Task: estimate the r2SCAN result for Cu3SiO4 in I-42m.
Answer: imaginary part of the dielectric constant at a wavelength of 633 nm 1.1

Q: What does r2SCAN give for BiGa2AlO6 in C2/c?
A: The volume per atom is 14 Å³/atom.

Task: estimate the r2SCAN with hybrid band edges result for the 4H-SiC/a-Al0.8Ti0.2O1.6 interface (remark: a learned potential made the glass).
Answer: hole barrier height 2.74 eV

Q: What does r2SCAN+D3(BJ) give for In3Ga21Te10Br2S12 in P31m (dopant pair: middle) (remark: doubtful: it includes the strain energy of another functional's geometry)?
A: The energy change ΔE on forming the pair from isolated defects is 0.188 eV.

Q: What does PBEsol, Reuss's bound at 300 K, on the crystal relaxed again in that give for Mg10Si3O14(OH)4 in Pnn2?
A: The bulk modulus B is 136 GPa.
As measured, Mg10Si3O14(OH)4 (superhydrous phase B, Pnnm) has a bulk modulus of 132 GPa (isothermal, P-V-T fit with K' fixed at 5.8, Au pressure scale, in situ X-ray diffraction).

Q: What does r2SCAN give for ScZrN2 in R-3m?
A: The λ_dip (reflectance) is 490 nm and the reflectance at the dip is 2 %.

Task: estimate the PET-OMAD-S (machine-learned potential) result for cesium monoantimonide in P21/c.
Answer: ΔE_f -0.5 eV/atom

Task: estimate the r2SCAN result for LaMnCuGe2 in I-4m2.
Answer: V_zz(La) 2.52 ×10²¹ V/m², EFG asymmetry parameter η at the La site 0.00, magnitude of the La quadrupole coupling constant 12.6 MHz, highest zero-field quadrupole resonance frequency of the La nuclei 2.70 MHz, V_zz(Mn) -1.80 ×10²¹ V/m² and EFG asymmetry parameter η at the Mn site 0.00

Task: estimate the r2SCAN result for CaZnSi2N4 in I-4 (at 300 kelvin).
Answer: Λ_median of heat-carrying phonons 57 nm, median group velocity v_g of the heat carriers 4.7 km s⁻¹ and median lifetime of the phonons responsible for heat conduction 11 ps

Q: What does r2SCAN give for Sc4CoCu2Ga in R-3m?
A: The 11 component of the elastic stiffness tensor in Voigt notation is 161 GPa, the 12 component of the elastic stiffness tensor in Voigt notation is 67.6 GPa, the 13 component of the elastic stiffness tensor in Voigt notation is 46.7 GPa, the 33 component of the elastic stiffness tensor in Voigt notation is 165 GPa, the 44 component of the elastic stiffness tensor in Voigt notation is 48.0 GPa and the 14 component of the elastic stiffness tensor in Voigt notation is -14.6 GPa.

Q: What does r2SCAN give for CuCoS2 in R-3m?
A: The bulk modulus B is 109 GPa.

Q: What does r2SCAN+rVV10 with HSE06 band edges give for F-43m YPtSb(110) on Pnma La2TiO5(100)?
A: The VBO (YPtSb relative to La2TiO5) is 4.01 eV and the CBO (YPtSb relative to La2TiO5) is -0.446 eV.